According to r2SCAN, Zr₆GeBi₂ (space group P6̄2m) has a bulk elastic modulus of 112 GPa. At the r2SCAN+rVV10 level, SnGeSe4 (space group P-42c) shows a maximum phonon frequency of 311 cm^-1, a maximum longitudinal phonon frequency at the Gamma point of 311 cm^-1, a centroid of the phonon DOS of 147 cm^-1, an equivalent Debye temperature for the first phonon frequency moment of 282 K, a max. phononic bandgap width of 36 cm^-1 and a ZPE of 27.4 meV atom⁻¹. At the r2SCAN level, CsCdInF₆ (space group Imma) shows a CBM effective mass of 0.53 m_e. At the r2SCAN level, Ca₂PtGa₆ (space group P3̄m1) shows a mean atoms-in-molecules (AIM) charge on Ca of 1.36 e, a mean atoms-in-molecules (AIM) charge on Pt of -1.44 e and a mean atoms-in-molecules (AIM) charge on Ga of -0.21 e. According to PBEsol, CsHSe (space group R3m) has a wavenumber of the lowest-lying optical phonon at the Brillouin zone centre (negative if imaginary) of 57.25 cm^-1, a ⟨ε∞⟩ of 3.216, a n_avg (long-wavelength limit, mean over directions) of 1.793 and an extraordinary minus ordinary refractive index of -0.104. At the r2SCAN+rVV10 level, rock-salt RbBr (space group Fm-3m) shows a magnetization M of 0.00 μB/atom. According to HSE06, Ti₂PdIrSiGe (space group Pm) (1/1 SL) has a calculated Eg of 0.00 eV. According to r2SCAN+rVV10, a-B42H23Si23N12 (ρ = 1.703 g/cm³) (remark: a learned potential made the glass; this method failed its lab check; its conductivities tend to be low) has a κAF at room temperature of 0.533 W/m·K and a thermal diffusivity coefficient at room temperature of 0.321 mm²/s. At the r2SCAN+rVV10 level, a self-trapped hole (STH) in ordered CdSe₀.₅S₀.₅ (space group P3m1) (remark: no self-trapped carrier was found) shows a polaron self-trapping energy of 0.00 eV. According to r2SCAN, a Lu substitutional on La (next to 10 Mg and 3 Pd) in Mg₄La₂PtPd (space group Amm2) (1/6 substitution) has a unit-cell parameter a of 8.347 Å, a b-axis lattice constant of 4.270 Å, a lattice constant c of 10.42 Å, a ⟨dNN⟩ (dopant site, 13-fold coordination) of 3.321 Å and a change in cell volume per atom of -1.706 %. According to HSEsol, the (100) surface of ScHfTaO6 (space group P42nm) (4.8 Å film) has a calculated min. direct gap of 5.614 eV. According to r2SCAN, RhAgZn6 (space group Pmm2) has an E_form of -0.19 eV/atom. At the HSE06 level, Rb2PuSe3 (space group C2/m) shows a calculated smallest direct gap of 1.32 eV. According to r2SCAN+U, hureaulite (Mn₅(HPO₄)₂(PO₄)₂·4H₂O) has a Mn 3d electron count per atom (filled states) of 5.2, a Mn 3d-band center vs. VBM (occupied states) of -2.19 eV, a H 1s electron count per atom (filled states) of 0.4, a H 1s-band center vs. VBM (occupied states) of -8.71 eV, a P 3p electron count per atom (filled states) of 1.1 and a P 3p-band center vs. VBM (occupied states) of -6.32 eV. According to r2SCAN+rVV10, a Sr₃InP₃(101) slab (space group Pnma) (terminated by Sr (out of SrP), with P (out of SrP) and Sr beneath) has a surface energy σ of 0.78 J/m². At the r2SCAN+U level, Fe₃O₂F₂ (space group Pmma) shows an avg. Bader vol. (Fe) of 10.4 Å^3, an avg. Bader vol. (O) of 13.5 Å^3 and an avg. Bader vol. (F) of 12.8 Å^3. At the r2SCAN level, Zn₃Al₁₂Ge (space group P4/mmm) shows an ε2 at 0.5 eV excluding the intraband (Drude) term of 210, an ε2 at 0.75 eV excluding the intraband (Drude) term of 81, an ε2 at 1 eV excluding the intraband (Drude) term of 48, an ε2 at 1.25 eV excluding the intraband (Drude) term of 27, an ε2 at 1.5 eV excluding the intraband (Drude) term of 23 and an ε2 at 2 eV excluding the intraband (Drude) term of 33. At the LDA level, ordered Ge₀.₂Si₀.₈C (space group Imm2) (using the SnSi₄C₅ cell parameters) shows a calculated min. direct gap of 1.379 eV. At the r2SCAN level, ordered Mg₀.₅Cd₀.₅TiO₃ (space group R3) shows an energy above the convex hull of 10 meV atom⁻¹, a cohesive energy of 5.80 eV/atom and a mass per unit volume of 4.97 g cm⁻³. According to r2SCAN+rVV10 with HSE06 band edges, cubic ZnSe₂(100) grown on tetragonal KN₃(001) has a valence-band offset (ZnSe₂ minus KN₃) of 2.23 eV and a conduction-band offset (ZnSe₂ minus KN₃) of -1.64 eV. According to r2SCAN, YAu₂Zn (space group Fm3̄m) has an ε2 at 3 eV excluding the intraband (Drude) term of 4.9 and an ε2 at 5 eV excluding the intraband (Drude) term of 7.6. According to r2SCAN with HSE06 band edges, a H substitutional on O in C-type Sc₂O₃ has a ZPL energy for hole capture by the 0 charge state of 4.91 eV, an average phonon energy for hole capture in charge state 0 of 66 meV and an emission maximum assuming radiative hole capture by a center of charge 0 of 4.17 eV. At the r2SCAN with HSE06 band edges level, H at an interstitial site in CaY₂ZrO₆ (space group R3) (under the most favorable growth conditions for the defect) shows a formation energy E_f of the defect with charge +1 for a Fermi level at the top of the valence band of -2.05 eV and a formation energy E_f of the defect with charge -1 for a Fermi level at the top of the valence band of 5.82 eV. At the r2SCAN level, Ni5GaAl4 (space group P4/mmm) shows a stiffness matrix element C11 of 226 GPa, a stiffness matrix element C12 of 153 GPa, a stiffness matrix element C13 of 154 GPa, a stiffness matrix element C33 of 227 GPa, a stiffness matrix element C44 of 127 GPa and a stiffness matrix element C66 of 129 GPa.